Calculated properties

According to DFT (r2SCAN), Al2Au2BaCa (No. 164) has a colour CIELAB (L*) of 87, a colour CIELAB (a*) of -2, a colour CIELAB (b*) of 5 and a colour CIELAB (C*) of 6.